DFT results

film of stannite Cu2CdGeTe4(001) on hexagonal MoTe2(0001) by r2SCAN+rVV10 → work of interfacial separation 0.328 J m⁻², smallest cross-interface atomic separation 2.64 Å, interfacial dipole 0.361 eV
film of tetragonal AlGaAs2(100) [zincblende (110)] on cubic CuBr(110) by r2SCAN+rVV10 → work of separation (WoS) 1.07 J m⁻², min. cross-interface atomic distance 2.28 Å, interfacial dipole 0.20 eV
Fm-3m Ag(100) on I4/mmm BaO2(001) by r2SCAN+rVV10 (remark: this method failed a lab check: work of separation) → work of interfacial separation 0.795 J m⁻²
Ga(010) in contact with anatase-type TiO2(101) by r2SCAN+rVV10 (remark: this method failed a lab check: a work of adhesion's change between two substrates) → work of separation (WoS) 0.690 J m⁻², work of adhesion (capped at twice the metal surface energy) 0.686 J m⁻², Young contact angle θY 119 degrees